Computed values

DFT-r2SCAN gives MgThN2 (space group R-3m) a volume of the unit cell (hexagonal axes) of 177.5 Å³, a number of formula units Z of 3 and a volume per atom of 14.79 Å³.

DFT-r2SCAN predicts that ScAl$_3$O$_6$ (space group C2/m, No. 12) has a volume of the unit cell of 589.2 Å³ and a number of atoms in the cell of 40.

SevenNet-0 (machine-learned potential) gives MgZn$_2$O$_3$ (space group Cmc2$_1$, No. 36) a volume of the unit cell of 296.6 Å³, a number of formula units Z of 4 and a volume per atom of 12.36 Å³.

rVV10 gives Mo$_2$TiTe$_6$ (space group C2/m, No. 12) a volume of the unit cell of 487.0 Å³, a number of atoms in the cell of 18 and a volume per atom of 27.06 Å³.

DFT-r2SCAN gives Rh$_3$Ga (space group I4/mmm, No. 139) a volume of the unit cell (8 atoms) of 110.3 Å³.

r²SCAN+U+rVV10 gives SrO2 (space group I4/mmm) a volume of the unit cell (Z = 2) of 82.26 Å³.

DFT-PBE predicts that AgAlSb$_4$O$_{12}$ (space group P2/m, No. 10) has a volume of the unit cell of 223.0 Å³ and a number of formula units Z of 1.

r²SCAN+U gives Mn2MoO6 (space group Pbcn) a volume of the unit cell of 380.9 Å³, a number of atoms in the cell of 36 and a volume per atom of 10.58 Å³.

DFT-r2SCAN gives SrPd$_3$H$_2$ (space group R$\bar{3}$m, No. 166) a volume of the unit cell (hexagonal axes, Z = 3) of 255.8 Å³.

DFT-r2SCAN gives Nb$_4$Ge$_2$C (space group Pbam, No. 55) a volume of the unit cell (Z = 2) of 223.0 Å³.

DFT-r2SCAN gives HgCr2Se3S (space group Imm2) a volume of the unit cell (28 atoms) of 611.2 Å³.

r²SCAN+D4 gives ZrO(TeO$_3$) (space group P2$_1$/c, No. 14) a volume of the unit cell (24 atoms) of 312.0 Å³.

DFT-r2SCAN gives Mg$_6$NiAu$_5$ (space group Cmmm, No. 65) a volume of the unit cell of 405.4 Å³, a number of atoms in the cell of 24 and a volume per atom of 16.89 Å³.

EAM (force field) predicts that ZrNiCuAl (space group P6$_3$mc, No. 186) has a volume of the unit cell of 124.1 Å³, a number of formula units Z of 2 and a volume per atom of 15.51 Å³.

vdW-DF-cx gives AlIn2N2P (space group Imm2) a volume of the unit cell (Z = 2) of 204.0 Å³.

DFT-PBEsol gives V$_3$Cu$_2$ (space group I4/mmm, No. 139) a volume of the unit cell of 123.3 Å³ and a number of atoms in the cell of 10.